* Ta2Te in P4/nmm: r2SCAN+rVV10 magnetic moment per atom 0.00 μ_B/atom
* LaCu4Ga2 in I4/mmm: r2SCAN meta-GGA computed VBM–CBM gap 0.00 eV
* lithium metavanadate (LiVO3) in No. 5: r2SCAN+U volumetric mass density 2.62 g cm⁻³, formation energy ΔEcp relative to the most competing phases 41 meV/atom [experimental value: LiVO3 (monoclinic, C2/c): density = 3.0005 g/cm³]
* NaCl-type calcium monosulfide: GGA-PBEsol κl,avg (300 K) 27.52 W m-1 K-1, Tr(κL)/3 at 300 K with zero isotopic mass variance 29.58 W m-1 K-1
* Au3Ag2Cu7 in No. 115, Mn on the Cu site (site 2 of 4), Mn doping level: 14.3%: GGA-PBE density of electronic states g(E) within roughly 0.4 eV on either side of the Fermi level 0.341 states/eV per atom, spin polarization around the Fermi energy -25.03 %, net μ_spin per cell 4.334 Bohr magnetons, max. atomic spin moment ms 4.245 Bohr magnetons
* tetrataenite (FeNi), under 1.5 GPa pressure: DFT-LDA density of electronic states g(E) within roughly 0.2 eV on either side of the Fermi level 0.832 states/eV per atom, mean carrier speed at the Fermi energy 3.542 10⁵ m/s, spin polarization around the Fermi energy 2.59 %, max. atomic spin moment ms 2.252 Bohr magnetons [experimental value: Fe0.5Ni0.5 (alloy, Fm-3m) at ambient pressure: ordered moment = 2.54 μB (single crystal, for Fe, 300 K, disordered, neutron scattering)]
* Sr3PO4N in No. 9: r2SCAN meta-GGA magnetic moment per atom 0.00 μ_B/atom
* SrSb in P63/mmc: r2SCAN meta-GGA width of the hyperbolic energy window 1.52 eV, metric chroma (C*) 6, perceptual lightness L* 68, redness (a*) -5, color coordinate b* -4, minimum plasma energy over polarizations 0.95 eV